At the r²SCAN level, Hf3Mn2Co7 [R-3m] shows a Hf-site μ_spin magnitude (incl. SOC) of 0.31 μB, a Mn-site μ_spin magnitude (incl. SOC) of 3.10 μB and a net spin moment μ_S from a spin-orbit calculation of 14.27 μB per formula unit. According to r2SCAN+U, Ba3Fe2SnO9 [P-3m1] has a Fe-site μ_spin magnitude (incl. SOC) of 3.61 μB and a net spin moment μ_S from a spin-orbit calculation of 8.15 μB per formula unit. At the r²SCAN level, MgFeIr6 [No. 123] shows a Fe-site μ_spin magnitude (incl. SOC) of 3.19 μB. According to r²SCAN, FeCo2PtN [No. 123] has a Fe-site μ_spin magnitude (incl. SOC) of 2.80 μB, a Co-site μ_spin magnitude (incl. SOC) of 1.60 μB, a Pt-site μ_spin magnitude (incl. SOC) of 0.38 μB and a net spin moment μ_S from a spin-orbit calculation of 6.56 μB per formula unit.